DFT results

Crystal  Symmetry  System  Functional  Remark  Result  expt.
Bi<sub>2</sub>TeS<sub>2</sub>  R3m  point defect S<sub>Bi</sub>, site 3a at 0 0 0, in the growth that favours it most  r²SCAN+rVV10 with HSE06 band edges  -  energy of defect formation with the Fermi level at the gap centre 1.36 eV  -
LiNbO3-type LiTaO<sub>3</sub>  -  at 15 GPa  HSE06+BSE  -  binding energy of the first direct exciton 0.568 eV; spectral position of the lowest-energy bright exciton 5.292 eV; n<sub>BSE</sub>(589 nm) 2.293  LiTaO3 (R3c) at ambient pressure: refractive index 2.175 (single crystal, at 589 nm)
Zr<sub>4</sub>Co<sub>3</sub>Ru  Pmmm  -  DFT-r2SCAN  -  J<sub>s</sub> 0.27 T; spin polarization at the Fermi level 58 %  -
K2FeP2O6  C2/m  -  DFT-HSE06  -  magnitude of the largest Fe magnetic moment within atomic spheres 3.52 μ_B  -
Li<sub>2</sub>MgGeSe<sub>2</sub>S<sub>2</sub>  C2  -  PET-OMat-S+D3(BJ) (machine-learned potential)  -  ΔE<sub>f</sub> -1.03 eV per atom  -
La2Ti4PdRh3  Amm2  -  DFT-HSE06  -  density of states N(E) averaged over approximately E<sub>F</sub> ± 0.4 eV 0.705 states/eV per atom; maximum zone-centre phonon frequency ω<sub>max</sub> of the modelled cell 300.1 1/cm; ΔE<sub>mix</sub> vs. I4/mmm LaTi<sub>2</sub>Rh<sub>2</sub> and I4/mmm LaTi<sub>2</sub>Pd<sub>2</sub> -11.32 meV per atom  -
Ba<sub>2</sub>IrO<sub>3</sub>  Immm  -  DFT-r2SCAN  -  ε<sub>1</sub> at 633 nm 4.5; optical dielectric constant (imaginary part, 633 nm) 1.4  -
TaVF6  R-3m  -  r²SCAN+U  -  5d-projected electron count per Ta site in the occupied bands 2.4; occupied Ta 5d band centre relative to the VBM -6.04 eV; 3d-projected electron count per V site in the occupied bands 3.3; occupied V 3d band centre relative to the VBM -1.77 eV; 2p-projected electron count per F site in the occupied bands 5.6; occupied F 2p band centre relative to the VBM -7.63 eV  -
Mg(0001) (P6<sub>3</sub>/mmc)/CaS(100) (Fm-3m)  -  -  r²SCAN+rVV10 with HSE06 band edges  this method failed a lab check: a barrier's change between two metals on one substrate  Φ<sub>Bn</sub> 0.786 eV; Φ<sub>Bp</sub> 2.61 eV  -
BaMgIn  C2/m  -  DFT-r2SCAN  -  5p-projected electron count per Ba site in the occupied bands 6.0; E<sub>F</sub>-referenced center of mass of the occupied Ba 5p partial DOS -14.03 eV; 5s-projected electron count per In site in the occupied bands 1.5; E<sub>F</sub>-referenced center of mass of the occupied In 5s partial DOS -5.25 eV; 5p-projected electron count per In site in the occupied bands 3.2; E<sub>F</sub>-referenced center of mass of the occupied In 5p partial DOS -1.38 eV  -
YbMnGe  Pnma  -  DFT-r2SCAN  -  small-sphere absorption in water over the 400–700 nm range 14 μm²/μm³; small-sphere absorption in water over the 700–1350 nm range 4.6 μm²/μm³  -
ZrCrB  P4/nmm  -  DFT-r2SCAN  metallic, and in good metals electrons carry most of the heat  P-wave velocity V<sub>P</sub> 6.69 km s⁻¹; transverse speed of sound 3.72 km s⁻¹; average sound velocity 4.14 km s⁻¹; Debye temperature θ<sub>D</sub> 527 K; glass limit of κ<sub>lat</sub> 1.4 W m-1 K-1  -
Na<sub>2</sub>PmBiS<sub>4</sub>  P2/m  -  DFT-r2SCAN  -  average electron effective mass 0.42 m_0  -
CoPt<sub>8</sub>  Immm  -  DFT-r2SCAN  -  net spin moment 0.52 μ_B/atom  -
TeS  P1  -  r²SCAN+SOC  The undoped crystal's own electrons and holes change the coefficient by 10 μV/K or more up to 10¹⁸ per cm³ at 900 K, and the second set's often at heavier doping and lower temperature too. Those values hang on the gap, and on giving electrons and holes the same relaxation time. r2SCAN usually makes a gap too narrow. HSE06 gives these bands a gap of 1.33 eV  intrinsic conductivity normalised by the relaxation time τ at 600 K 0.00091 ×10¹⁸ per Ω m s; intrinsic conductivity normalised by the relaxation time τ at 900 K 0.034 ×10¹⁸ per Ω m s  -
C<sub>16</sub>H<sub>18</sub>Se<sub>2</sub>  P-1  -  r²SCAN+rVV10 shifted to the HSE06 gap  -  refractive index at 589 nm for light polarized at 19° to a 1.88; n(589 nm) at 18° from the b axis 1.89; principal index of refraction at λ = 589 nm with vibration direction 45° from c 2.04  -